Hg2(AsO4)F (space group C2/c), interstitial F, in equilibrium with the phases into which the crystal would decompose; r2SCAN with HSE06 band edges (remark: further charges may be stable); energy of defect formation with the Fermi level at the gap centre: 1.42 eV
Al4 Ca3 Co1 O10 (space group Pca2_1, #29); hybrid DFT (HSE06); max abs(m) in Co atomic spheres: 2.46 μB
Cu1 In1 Mg1 Ti1 (space group P4mm, #99); DFT (r2SCAN); ⟨μ_spin(Ti)⟩ including induced moments: 0.98 μB
Er2 Pm1 Rb3 S6 (space group C2/m, #12); r2SCAN+rVV10 shifted to the HSE06 gap; refractive index along c* at a wavelength of 589 nm: 2.17; index of refraction along b at a wavelength of 589 nm: 2.29; n_a(589 nm): 2.29
Am6 Mo1 O12 (space group R-3, #148); DFT (r2SCAN); Drude plasma frequency: 0.19 eV; rms electron group velocity at E_F: 0.75 ×10⁵ m/s; min. plasma freq.: 0.18 eV; largest principal plasma frequency: 0.20 eV; degree of spin polarization of the current: 100 %
amorphous Si2N2O, As on O's site; hybrid DFT (HSE06) (remark: this method missed its lab check in oxides; a learned potential made the glass); standard deviation over sites of the vertical charge transition level above the VBM, charge +1 to 0: 0.59 eV; standard deviation over sites of the vertical charge transition level above the VBM, charge 0 to +1: 0.39 eV; standard deviation over sites of the vertical charge transition level above the VBM, charge 0 to -1: 0.57 eV; standard deviation over sites of the vertical charge transition level above the VBM, charge -1 to 0: 0.65 eV
Fe1 O6 Sb1 V1 (space group P4_2nm, #102), at 300 K; r2SCAN+U; lattice contribution to the thermal conductivity along a within one grain of size 100 nm: 8.4 W m-1 K-1; κ_L along b in a single 100 nm grain: 8.4 W m-1 K-1; κ_L along c in a single 100 nm grain: 8.7 W m-1 K-1
Al1 Se2 Zr6 (space group Pnnm, #58); DFT (r2SCAN); PDOS(E_F) of zirconium 4d orbitals per eV per atom of Zr: 0.84; PDOS(E_F) of aluminum 3p orbitals per eV per atom of Al: 0.17; PDOS(E_F) of selenium 4p orbitals per eV per atom of Se: 0.050